DFT results

| crystal | space group | functional | remark | result |
|---|---|---|---|---|
| BaPbTi2O6 | I4mm | r2SCAN | - | unit cell volume (20 atoms) 260.4 Å³ |
| LuAs2P | Pm | PBEsol | - | unit cell volume (Z = 1) 77.69 Å³ |
| Cs4Rb2Np2O9 | Cmmm | r2SCAN | - | unit cell volume 755.1 Å³; number of formula units Z 2; volume per atom 22.21 Å³ |
| Ca3Ag2Al | P4/mmm | MACE-MPA-0 (machine-learned potential) | - | unit cell volume (Z = 1) 154.4 Å³; volume per atom 25.73 Å³ |
| YTl2BiSe4 | P2/m | PBEsol | - | unit cell volume (Z = 1) 227.3 Å³ |
| L11 PdAg | R-3m | EAM (force field) | - | unit cell volume (hexagonal axes, Z = 3) 94.15 Å³ |
| Cd3HgS3Te | Pmm2 | r2SCAN+SOC | - | unit cell volume (8 atoms) 221.2 Å³; volume per atom 27.65 Å³ |
| Si3Ni2 | I4/mmm | BEEF-vdW | - | unit cell volume 122.9 Å³; number of formula units Z 2 |
| AlBNP | P3m1 | rev-vdW-DF2 | - | unit cell volume 97.99 Å³; number of formula units Z 2 |
| Pb2Ge3Si7 | Cm | PBEsol | - | unit cell volume (24 atoms) 553.5 Å³; volume per atom 23.06 Å³ |
| Zr3Mg2 | R-3m | vdW-DF-C09 | - | unit cell volume (hexagonal axes) 324.6 Å³; number of formula units Z 3 |
| wolframite-type MnMoO4 | P2/c | r2SCAN+rVV10 | - | unit cell volume 132.5 Å³; number of atoms in the cell 12 |
| V | Fd-3m | PET-OMat-S (machine-learned potential) | - | unit cell volume (24 atoms) 332.9 Å³ |
| rutile CrO2 | P42/mnm | PBEsol+U | not the ground state | unit cell volume 58.09 Å³; number of formula units Z 2; volume per atom 9.682 Å³ |
| Hg2PbGeP4 | I-4 | LDA | - | unit cell volume (16 atoms) 374.4 Å³; volume per atom 23.40 Å³ |
| Ca3NpPu2N6 | C2/m | r2SCAN | - | unit cell volume 363.1 Å³; number of atoms in the cell 24 |
| K2PdF3Cl | Amm2 | r2SCAN+D3(BJ)-ATM | - | unit cell volume (14 atoms) 270.1 Å³; volume per atom 19.29 Å³ |
| Sr2PdZn | R3m | OFR2 | - | unit cell volume (hexagonal axes) 389.2 Å³; number of formula units Z 3; volume per atom 32.44 Å³ |
| InAl3Sb2As2 | P3m1 | PET-MAD-S 1.6 (machine-learned potential) | - | unit cell volume 218.8 Å³; number of formula units Z 1; volume per atom 27.35 Å³ |
| Co2Rh | Pnma | r2SCAN | - | unit cell volume (Z = 4) 144.8 Å³; volume per atom 12.07 Å³ |
| orthorhombic perovskite YGaO3 | - | r2SCAN | - | unit cell volume 220.5 Å³; number of atoms in the cell 20 |
| Lu3CP | Cmcm | r2SCAN | - | unit cell volume (20 atoms) 380.2 Å³; volume per atom 19.01 Å³ |
| RbAlTe2 | I4/mcm | PET-MAD-S 1.6 (machine-learned potential) | - | unit cell volume 554.4 Å³; number of atoms in the cell 16 |
| Pb3SnS4 | Pmn21 | r2SCAN | - | unit cell volume 426.2 Å³; number of formula units Z 2 |